We ran r2SCAN+U on Cr1 Ge1 Mn1 O6 (space group P4₂nm) and found that its net magnetic moment is 0.00 μB/formula unit. We ran r2SCAN+rVV10 on Mg1 Pm2 Se4 (space group Fd3̄m) (remark: 4f moments left out) and found that its net magnetic moment per formula unit is 0.00 μB. We ran r2SCAN+rVV10 on As2 Se1 Y2 Zn1 (space group P6₃mc) and found that its total spin moment per formula unit is 0.00 μB. When Co2GaGe (space group Fm-3m) is calculated with DFT (LDA), the magnetic moment is 1.10 μB per formula unit.